crystal	symmetry	theory	current spin polarization [%]
monoclinic LiTlOs₂O₈	C2/m	r2SCAN meta-GGA	100